crystal & space group & method & remark & result \\
\hline
cubic Ca$_{2}$NiO$_{4}$ & Fd$\bar{3}$m, #227 & N12 & - & unit cell volume (56 atoms) 732.1 Å³ \\
cubic samarium(III) oxide & - & r²SCAN & - & conventional cell volume (80 atoms) 1307 Å³; volume per atom 16.34 Å³ \\
tetragonal La$_{3}$ScCo$_{4}$Ge$_{2}$Si$_{2}$ & I4mm, #107 & r²SCAN & - & volume of the unit cell (Z = 2) 469.0 Å³; volume per atom 19.54 Å³ \\
rhombohedral V$_{2}$Ta$_{3}$Mo$_{2}$C$_{7}$ & R3m, #160 & GGA-PBEsol & - & cell volume V (hexagonal axes, Z = 3) 425.9 Å³; volume per atom 10.14 Å³ \\
monoclinic Sn$_{2}$Nb$_{2}$O$_{7}$ & C2/m, #12 & r²SCAN & - & unit-cell volume 314.3 Å³; number of formula units Z 2; volume per atom 14.29 Å³ \\
tetragonal ordered Hf$_{0.25}$Zr$_{0.75}$VGe & I4mm, #107 & vdW-DF2 & - & unit cell volume (24 atoms) 428.7 Å³; volume per atom 17.86 Å³ \\
monoclinic BaTi$_{2}$TlO$_{6}$ & Cm, #8 & GGA-PBEsol & - & cell volume V (Z = 2) 306.6 Å³ \\
BiOF & I-4 & r²SCAN & - & unit cell volume 455.5 Å³; number of atoms in the cell 24 \\
ZnHfO3 & R-3c & r²SCAN & - & volume of the conventional unit cell (hexagonal axes, Z = 6) 353.7 Å³ \\
orthorhombic CaCu$_{4}$O$_{3}$ & Pmma, #51 & r²SCAN & - & unit cell volume 941.6 Å³; number of formula units Z 10 \\
tetragonal YAuZn$_{2}$Ga & I$\bar{4}$m2, #119 & HSE & - & unit cell volume 188.9 Å³; number of formula units Z 2 \\
trigonal GaInSb$_{2}$ & P3m1, #156 & revPBE & - & volume of the unit cell 138.4 Å³; number of formula units Z 1; volume per atom 34.60 Å³ \\
monoclinic HfRu$_{2}$Se$_{6}$ & Pm, #6 & r2SCAN+rVV10 & - & volume of the conventional unit cell (72 atoms) 1465 Å³ \\
tetragonal Mg$_{2}$PAt & I$\bar{4}$2d, #122 & PET-MAD-S 1.6+D3(BJ) (machine-learned potential) & - & unit cell volume (Z = 4) 494.5 Å³ \\
trigonal ordered In$_{0.25}$Al$_{0.75}$N & P3m1, #156 & revPBE+D3(BJ) & - & volume of the unit cell (8 atoms) 92.88 Å³ \\
tetragonal BSi$_{2}$Sb & I$\bar{4}$2d, #122 & r²SCAN & - & unit-cell volume 296.4 Å³; number of atoms in the cell 16; volume per atom 18.52 Å³ \\
tetragonal Ca$_{2}$SrSn$_{2}$O$_{7}$ & I4/mmm, #139 & GGA-PBEsol & - & unit-cell volume (24 atoms) 325.0 Å³; volume per atom 13.54 Å³ \\
gittinsite (CaZrSi$_{2}$O$_{7}$) & - & r2SCAN+D3(BJ) & - & volume of the unit cell 271.1 Å³; number of formula units Z 2; volume per atom 12.32 Å³ \\
tetragonal Ti$_{4}$Co$_{5}$Al & P4/mmm, #123 & PET-OMat-S (machine-learned potential) & - & conventional cell volume 129.5 Å³; number of atoms in the cell 10; volume per atom 12.95 Å³ \\
Ti2RuSi & Cm & r²SCAN & - & conventional cell volume (128 atoms) 1880 Å³ \\
tetragonal Ta$_{2}$Se & P4/nmm, #129 & HSE12s+SOC & - & unit cell volume 117.0 Å³; number of formula units Z 2; volume per atom 19.49 Å³ \\
Sc2Zn3Ge & R-3m & r²SCAN & - & unit-cell volume (hexagonal axes, 18 atoms) 300.5 Å³ \\
monoclinic Ta$_{2}$Se$_{5}$ & C2/c, #15 & r²SCAN & - & unit cell volume (Z = 4) 693.9 Å³ \\
rhombohedral molybdenum(IV) sulfide & - & HSE06+D3 & - & unit cell volume (hexagonal axes) 158.7 Å³; number of atoms in the cell 9 \\
monoclinic Fe$_{3}$Pt$_{6}$NiAg$_{2}$ & C2/m, #12 & MACE-MPA-0 (machine-learned potential) & - & volume of the conventional unit cell 355.2 Å³; number of atoms in the cell 24 \\
trigonal BaNiTeO$_{6}$ & P312, #149 & r2SCAN+rVV10 & - & cell volume (9 atoms) 127.5 Å³; volume per atom 14.17 Å³ \\
tetragonal VFe$_{2}$ & I4/mmm, #139 & revTPSS & doubtful & unit cell volume (6 atoms) 69.36 Å³ \\
MgHgSe2 & P4/mmm & LDA & - & unit cell volume 85.23 Å³; number of formula units Z 1 \\
triclinic Sr$_{3}$LaWN$_{5}$ & P$\bar{1}$, #2 & r²SCAN & - & volume of the unit cell 355.2 Å³; number of formula units Z 2 \\
orthorhombic LuBC & Cmcm, #63 & GGA-PBE & - & cell volume V (12 atoms) 143.3 Å³ \\
orthorhombic Sc$_{2}$HfNi$_{4}$Ge$_{4}$ & Immm, #71 & r²SCAN & - & volume of the conventional unit cell 325.6 Å³; number of formula units Z 2; volume per atom 14.80 Å³ \\
MoP4 & C2/c & GGA-PBEsol & - & volume of the conventional unit cell (Z = 4) 319.2 Å³ \\